{"compound": "Ga6PdLa", "space_group": "P4/mmm, #123", "method": "DFT (r2SCAN)", "electrical resistivity along the a axis at 300 K [μΩ-cm]": 20, "electrical resistivity along the c axis at 300 K [μΩ-cm]": 45}
{"compound": "ε-Bi2O3", "space_group": "Pccn", "method": "hybrid DFT (HSE06)", "theoretical energy band gap [eV]": 3.27, "measured": "Bi2O3 (phase not stated): band gap 2.8 eV (n-type electrode)"}
{"compound": "Ir6Sc5Y", "space_group": "Cmmm, #65", "method": "DFT (r2SCAN)", "unscreened Drude plasma energy [eV]": 4.36, "minimum unscreened plasma energy over polarizations [eV]": 3.71, "lowest bulk plasmon energy [eV]": 12.83, "plasmonic figure of merit −ε′/ε″ at 633 nm": 0.82, "solar energy absorption of an opaque layer [%]": 37, "luminous transmittance of a 10 nm thick film [%]": 43}
{"compound": "Co6Nb5Ta2", "space_group": "R-3m, #166", "method": "DFT (r2SCAN)", "mass density [g/cc]": 10.5}
{"compound": "CdAs2", "space_group": "P21/c, #14", "method": "r²SCAN+rVV10", "theoretical energy band gap [eV]": 0.22, "measured": "CdAs2 (tetragonal, I4122): band gap 1.0 eV"}
{"compound": "PtRhGd", "space_group": "Imma, #74", "method": "DFT (r2SCAN)", "unscreened Drude plasma energy [eV]": 4.04, "minimum unscreened plasma energy over polarizations [eV]": 3.92, "plasmonic figure of merit −ε′/ε″ at 633 nm": 0.13, "solar energy absorption of an opaque layer [%]": 38, "luminous transmittance of a 10 nm thick film [%]": 17, "width of the energy range where the principal components of Re ε differ in sign [eV]": 0.00}
{"compound": "LaZnGe", "space_group": "I41md", "method": "DFT (r2SCAN)", "Ge 4s PDOS per atom integrated over occupied states": 1.5, "normalized first moment of the occupied Ge 4s projected density of states about E_F [eV]": -8.54, "Ge 4p PDOS per atom integrated over occupied states": 3.5, "normalized first moment of the occupied Ge 4p projected density of states about E_F [eV]": -2.23}
{"compound": "Ag2GeSiSe4", "space_group": "Pmn21, #31", "method": "r²SCAN+rVV10 shifted to the HSE06 gap", "n_∞": 2.93, "ε_inf": 8.58, "refractive index at a wavelength of 589 nm": 3.61, "birefringence in the long-wavelength limit": 0.689, "optical birefringence at 589 nm": 1.684, "direct absorption edge (α = 1 μm⁻¹) [eV]": 2.27}
{"compound": "Bi2Ni2HfMg", "space_group": "I-42d, #122", "system": "conduction-band electrons", "method": "HSE06+SOC", "maximum power factor per unit relaxation time (PF/τ) at 300 K [×10¹⁰ W/(m K² s)]": 23, "maximum power factor per unit relaxation time (PF/τ) at 600 K [×10¹⁰ W/(m K² s)]": 54, "maximum power factor per unit relaxation time (PF/τ) at 900 K [×10¹⁰ W/(m K² s)]": 82}
{"compound": "tetragonal MnIr (112)/cubic PbTe (110) junction", "method": "r²SCAN+rVV10", "shortest interatomic distance across the interface [Å]": 2.62}
{"compound": "Cu2InSe2S", "space_group": "Cc", "system": "neutral S-on-Se antisite (next to 2 Cu and 2 In), 36-atom cell, from the pure elements", "method": "r²SCAN+D3(BJ)", "defect formation energy [eV]": -0.28}
{"compound": "CaCuTeF", "space_group": "P4/nmm", "method": "LAK", "enthalpy of formation [eV atom⁻¹]": -2.05}
{"compound": "Sc4C", "space_group": "P-3m1, #164", "method": "DFT (r2SCAN)", "remark": "elastically unstable", "mass density [g/cc]": 3.03}
{"compound": "ZnNi2Co", "space_group": "R-3m, #166", "system": "(10-10) surface plane, 5.8 Å thick film", "method": "hybrid DFT (HSE06)", "work function φ [eV]": 4.16}
{"compound": "TlCdO5As", "space_group": "C2/c, #15", "method": "r²SCAN shifted to the HSE06 gap", "n_∞": 1.97, "ε_inf": 3.87, "refractive index at a wavelength of 589 nm": 2.03, "birefringence in the long-wavelength limit": 0.096, "optical birefringence at 589 nm": 0.102, "direct absorption edge (α = 1 μm⁻¹) [eV]": 3.10}
{"compound": "amorphous 34.2Al2O3·38.9HfO2·26.8TiO2", "method": "DFT (r2SCAN)", "remark": "a learned potential made the glass", "static dielectric constant": 14.105}